KCr₃S₅ [C2/m], neutral V(Cr) (site 4 of 4), supercell size: 36 atoms / DFT-PBEsol (remark: not the ground state) / theoretical gap between filled and empty levels: 0.048 eV
ScBiO4 [Cmmm] / DD-r2SCANH / theoretical gap between filled and empty levels: 2.238 eV